First-principles data

Within r²SCAN+rVV10, KCd<sub>3</sub>Cl<sub>7</sub>·4H<sub>2</sub>O in P2<sub>1</sub>/m is found to have an energy above hull of 0.0 meV/atom, a cohesive energy of 3.25 eV/atom and a density of 3.17 g/cm³.
Within r²SCAN+rVV10, TlAgScCl<sub>5</sub> in C2/c is found to have an energy above hull of 37 meV/atom, a cohesive energy of 3.75 eV/atom, a density of 4.26 g/cm³ and a formation energy with spin-orbit coupling of -1.687 eV/atom.
Within r²SCAN+rVV10, C<sub>36</sub>H<sub>36</sub>N<sub>2</sub>O<sub>3</sub>Zn in C2 is found to have an energy above hull of 146 meV/atom, a cohesive energy of 5.02 eV/atom and a density of 1.38 g/cm³.
Within r²SCAN+rVV10, Cs<sub>3</sub>Pu<sub>2</sub>HfTe<sub>6</sub> in C2/m is found to have an energy above hull of 17 meV/atom, a cohesive energy of 3.96 eV/atom, a density of 6.51 g/cm³ and a formation energy with spin-orbit coupling of -1.307 eV/atom.
Ba2TbNbO6 in I4/m was studied in DFT-r2SCAN (remark: 4f levels left out), where its energy above hull equals 0.0 meV/atom and its density equals 6.80 g/cm³.
CsInBr<sub>3</sub> in P-1 was studied in r²SCAN+rVV10, where its energy above hull equals 32 meV/atom, its cohesive energy equals 2.98 eV/atom and its density equals 3.94 g/cm³.
TmMo2O7F in P2/c was studied in DFT-r2SCAN (remark: 4f levels left out), where its energy above hull equals 0.0 meV/atom and its density equals 5.28 g/cm³.
ordered In<sub>2.5</sub>Al<sub>0.5</sub>Cl<sub>4</sub> in F-43m was studied in r²SCAN+rVV10, where its energy above hull equals 65 meV/atom, its cohesive energy equals 3.16 eV/atom and its density equals 3.09 g/cm³.
Ba<sub>5</sub>In<sub>2</sub>As<sub>6</sub> in Pbam was studied in r²SCAN+rVV10, where its energy above hull equals 4 meV/atom, its cohesive energy equals 3.83 eV/atom and its density equals 5.44 g/cm³.